Simulation summary

compound & symmetry & case & method & remark & γ$_{surf}$ [J m-2] \\
\hline
Os & P63/mmc & (10-10) surface & PBE & - & 3.44 \\
VTiCN & R3m & (11-20) surface, 4.4 Å film & PBEsol & - & 3.22 \\
GaAl3N4 & P3m1 & (11-20) surface, 7.9 Å film & PBE+D3 & doubtful: it includes the strain energy of another functional's geometry & 2.39 \\
zincblende ScN & F$\bar{4}$3m, #216 & (110) slab, t$_{film}$ = 5.1 Å & PBEsol & - & 1.69 \\
NiWO4 & P2/c & (001) surface, 5.0 Å film & LAK & doubtful: it includes the strain energy of another functional's geometry & 1.19 \\
orthorhombic Hg2 Te3 Zn1 & Imm2, #44 & (010) slab, t$_{film}$ = 20.6 Å & PBEsol & doubtful: it includes the strain energy of another functional's geometry & 0.18 \\
w-BN & P6$_{3}$mc, #186 & (11$\bar{2}$0) slab, t$_{film}$ = 6.4 Å & PBE & doubtful: it includes the strain energy of another functional's geometry & 2.23 \\